DFT results

Task: estimate the r2SCAN+rVV10 result for Sn0.42Ga0.29In0.15Zn0.14O1.64 glass (remark: a learned potential made the glass).
Answer: minimum thermal conductivity at 300 K (Cahill-Pohl model) 1.0 W/m-K, Cahill-Pohl minimum thermal conductivity at high temperature 1.1 W/m-K, longitudinal sound speed cL 5.41 km s⁻¹ and S-wave velocity 2.78 km s⁻¹

Task: estimate the DFT (r2SCAN) result for WPt6Ag (P4/mmm).
Answer: real part of the dielectric function at 633 nm -5.2 and dielectric loss factor ε″ at 633 nm wavelength 53